First-principles data

## triclinic Gd₅Mo₂O₁₂ (gadolinium molybdenum oxide) [#1]
r2SCAN+U shifted to the HSE06 gap results
n(0): 2.24
high-frequency dielectric constant: 5.02
refractive index at 589 nm: 2.37
Δn (long-wavelength limit): 0.172
optical anisotropy Δn (589 nm): 0.316
direct-transition absorption onset at α = 1 × 10⁴ cm⁻¹: 1.77 eV

## rhombohedral Cr₂Te₂Se [#166]
r2SCAN+rVV10 shifted to the HSE06 gap results
n(0): 3.60
high-frequency dielectric constant: 13.0
refractive index at 589 nm: 4.48
Δn (long-wavelength limit): 0.251
optical anisotropy Δn (589 nm): 0.959
direct-transition absorption onset at α = 1 × 10⁴ cm⁻¹: 1.54 eV